DFT results

Within rev-vdW-DF2, Nb4ZnSiC2 in P-6m2 (on the lattice of Nb4ZnAlC2) is found to have a density of states within about 0.2 eV of the Fermi energy of 0.514 states/eV per atom.
RhCr2N in R3m was studied in PBEsol, where its density of states within about 0.2 eV of the Fermi energy equals 0.896 states/eV per atom, its Fermi-surface average of v_F equals 2.706 10⁵ m/s, its polycrystalline shear modulus in the Voigt-Reuss-Hill approximation equals 150.3 GPa, its Young's modulus (Voigt–Reuss–Hill average) equals 387.7 GPa, its elastic tensor component C11 equals 510.2 GPa and its elastic tensor component C12 equals 168.2 GPa.
Ta4TiC2N3 in P3m1 was studied in LDA, where its density of states within about 0.2 eV of the Fermi energy equals 0.582 states/eV per atom and its largest local magnetic moment (spin contribution) equals 0.001 Bohr magnetons.
Within SG4, FeHf5 in C2/m is found to have a density of states within about 0.2 eV of the Fermi energy of 1.072 states/eV per atom.
Within HSE06, the (11-20) surface of BaPdAgZn in R3m (9.0 Å film) (remark: doubtful) is found to have a density of states within about 0.2 eV of the Fermi energy of 0.353 states/eV per atom.
W2VGe3Si3 (110) in I4mm (film 9.1 angstroms in thickness) was studied in r2SCAN+SOC, where its density of states within about 0.2 eV of the Fermi energy equals 0.618 states/eV per atom.
Within PBEsol, BaCaCu in I4mm is found to have a density of states within about 0.2 eV of the Fermi energy of 1.021 states/eV per atom, a Fermi-surface average of v_F of 3.321 10⁵ m/s, a polycrystalline shear modulus in the Voigt-Reuss-Hill approximation of 12.41 GPa, a Young's modulus (Voigt–Reuss–Hill average) of 31.22 GPa, an elastic tensor component C11 of 44.61 GPa and an elastic tensor component C12 of 12.26 GPa.
Within HSE06, MgYCu2Ga2 in P-3m1 (on the lattice of MgYIr2Ga2) is found to have a density of states within about 0.2 eV of the Fermi energy of 0.403 states/eV per atom.
Within r2SCAN, AgCu2 in P4/nmm (at the lattice parameters of Cu2Sn) is found to have a density of states within about 0.2 eV of the Fermi energy of 0.271 states/eV per atom, an orientationally averaged unscreened plasma frequency of 7.666 eV, a basal-plane Drude plasma energy ħω_p of 7.594 eV, a Drude plasma energy ħω_p along the c axis of 7.809 eV, a product of resistivity and electron mean free path, averaged over directions of 9.560 10⁻¹⁶ Ω m² and a ρλ figure of merit for basal-plane transport of 9.663 10⁻¹⁶ Ω m².
CdRhHf4 in P4/mmm was studied in TPSS, where its density of states within about 0.2 eV of the Fermi energy equals 0.680 states/eV per atom.
C15 Co2Ti in Fd-3m (biaxially strained by +2% in the (110) plane) was studied in r2SCAN, where its density of states within about 0.2 eV of the Fermi energy equals 1.388 states/eV per atom, its strain energy equals 12.27 meV atom⁻¹ and its half-trace of the in-plane stress tensor (compression negative) equals 7.872 GPa.
Within OFR2, NiPt2Fe in P4/mmm (-0.75% uniaxial strain parallel to [001]) is found to have a density of states within about 0.2 eV of the Fermi energy of 0.775 states/eV per atom, a Fermi-surface average of v_F of 3.645 10⁵ m/s, a spin polarisation near the Fermi level of -54.44 %, a largest local magnetic moment (spin contribution) of 3.199 Bohr magnetons, a strain energy of 0.460 meV atom⁻¹ and a σ (uniaxial, tension positive) of -1.258 GPa.
LaYGa2Si2 in P-3m1 (on the lattice of LaYGa2Al2) was studied in HSEsol, where its density of states within about 0.2 eV of the Fermi energy equals 0.211 states/eV per atom.
LaCoIr in Imma was studied in r2SCAN, where its density of states within about 0.2 eV of the Fermi energy equals 0.915 states/eV per atom.
B1 cerium mononitride (110) (film 3.5 angstroms in thickness) was studied in optPBE-vdW, where its density of states within about 0.2 eV of the Fermi energy equals 5.770 states/eV per atom.
Within r2SCAN+SOC, orthorhombic SnAg3 is found to have a density of states within about 0.2 eV of the Fermi energy of 0.252 states/eV per atom.